Calculated properties

Within DFT (r2SCAN), Cs2SnGe3O9 (P63/m, #176) is found to have a magnetic moment of 0.00 μB per formula unit. Within DFT (r2SCAN), AlTaN2 (P63/mmc, #194) is found to have a total spin moment of 0.00 μB per formula unit.